[r2SCAN, against HSE06's band edges] Mg3 O4 Zn1 (I4/mmm), fluorine interstitial: donor ionization energy = 2.38 eV, energy of the defect's acceptor level (E_VBM = 0) = 2.06 eV, deepest defect level measured from the nearest band edge = 2.06 eV
[DFT (r2SCAN)] Ag1 Mg1 Si2 Sr1 (I-4m2): DOS at E_F = 0.21 per eV per atom